Computed values

Q: What does derived from r2SCAN and from AFQMC on cohesion (with the RPA's size correction) give for In2Si2O7 (C2/m)?
A: The E_coh/V (AFQMC) is 0.4693 eV/Å³.

Q: What does derived from r2SCAN and from AFQMC on cohesion (with the RPA's size correction) give for Cd1 Mg2 O3 (P-3m1)?
A: The E_coh/V (AFQMC) is 0.422 eV/Å³.